First-principles data

r2SCAN+rVV10 predicts that HgSbAs (R3m) has a daylight through a 10 nm film of 20 %, a width of hyperbolic range of 0.00 eV and a mean interband ε2 from 800 to 2500 nm of 3.9. r2SCAN gives SrC8 (Fddd) a daylight through a 10 nm film of 75 %, a width of hyperbolic range of 0.87 eV and a mean interband ε2 from 800 to 2500 nm of 9.0. r2SCAN gives Y₆PS₅ (C2/m) a daylight through a 10 nm film of 84 %, a width of hyperbolic range of 0.00 eV and a mean interband ε2 from 800 to 2500 nm of 10. r2SCAN predicts that Ca₃Mg₂Ag₇ (R3̄m) has a daylight through a 10 nm film of 52 %, a width of hyperbolic range of 0.00 eV and a mean interband ε2 from 800 to 2500 nm of 34. r2SCAN predicts that Sc4ZrPt5 (P4/mmm) has a daylight through a 10 nm film of 53 %, a width of hyperbolic range of 0.00 eV and a mean interband ε2 from 800 to 2500 nm of 15. r2SCAN gives Ca₃Au (Cmcm) a daylight through a 10 nm film of 53 %, a width of hyperbolic range of 0.00 eV and a mean interband ε2 from 800 to 2500 nm of 28. r2SCAN+U predicts that Ba₂FeO₄ (I4/mmm) has a daylight through a 10 nm film of 68 %, a width of hyperbolic range of 0.52 eV and a mean interband ε2 from 800 to 2500 nm of 1.9. r2SCAN+rVV10 predicts that Sn5BiSb4 (I4/mmm) has a daylight through a 10 nm film of 14 %, a width of hyperbolic range of 0.00 eV and a mean interband ε2 from 800 to 2500 nm of 53. r2SCAN gives YCuAuGe2 (I-4m2) a daylight through a 10 nm film of 31 %, a width of hyperbolic range of 0.08 eV and a mean interband ε2 from 800 to 2500 nm of 33. r2SCAN predicts that Y5ScS6 (C2/m) has a daylight through a 10 nm film of 76 %, a width of hyperbolic range of 0.00 eV and a mean interband ε2 from 800 to 2500 nm of 2.9. r2SCAN predicts that CaCu2Ga (R-3m) has a daylight through a 10 nm film of 56 %, a width of hyperbolic range of 0.24 eV and a mean interband ε2 from 800 to 2500 nm of 14. r2SCAN gives AuTa₂S₄ (Imm2) a daylight through a 10 nm film of 57 %, a width of hyperbolic range of 0.05 eV and a mean interband ε2 from 800 to 2500 nm of 0.15. r2SCAN gives BaAg₂Ga (P6₃/mmc) a daylight through a 10 nm film of 46 %, a width of hyperbolic range of 0.00 eV and a mean interband ε2 from 800 to 2500 nm of 25. r2SCAN predicts that Sr₃Ca₄Mg (P4/mmm) has a daylight through a 10 nm film of 64 %, a width of hyperbolic range of 0.00 eV and a mean interband ε2 from 800 to 2500 nm of 21. r2SCAN+rVV10 gives La₄Y₃S₈ (C2/m) a daylight through a 10 nm film of 84 %, a width of hyperbolic range of 0.00 eV and a mean interband ε2 from 800 to 2500 nm of 6.1.